DFT results

| Formula | Symmetry | Method | Remark | Result |
|---|---|---|---|---|
| Sr4FeOsO8 | Cmmm | r2SCAN+U | - | total spin moment per formula unit 0.00 μB |
| Pu2Ni | P-62m | PBEsol | not the ground state | magnetic moment per formula unit 11.09 μB |
| Mn4Si2B | I4/mmm | r2SCAN | - | magnetic moment 0.00 μB per formula unit |
| Au3HgBi2 | R-3m | r2SCAN | - | net magnetic moment 0.00 μB per formula unit |
| In2Te2S | Imm2 | r2SCAN | - | net magnetic moment 0.00 μB per formula unit |
| Co2Sn3 | P-4c2 | LDA | doubtful; another spin order may be lower | total spin moment 0.77 μB/formula unit |
| Ba2BiFeS5 | Pnma | HSE06 | in its own antiferromagnetic order | total magnetic moment 0.00 μB per formula unit |
| SrIrAs | P213 | r2SCAN | - | magnetic moment 0.00 μB/formula unit |
| NaMo(PO4)F | C2/c | r2SCAN | - | net moment 0.00 μB/formula unit |
| ScFeRh14 | P4/mmm | r2SCAN | - | magnetic moment per formula unit 0.00 μB |
| VPbO2 | R-3m | PBEsol | another spin order may be lower | net moment 1.76 μB/formula unit |
| FeCoSn | P3m1 | WC | another spin order may be lower | total magnetic moment 3.05 μB/formula unit |